{"compound": "β-tin Ge", "method": "LDA", "cell volume [Å³]": 71.64, "number of atoms in the cell": 4, "volume per atom [Å³]": 17.91}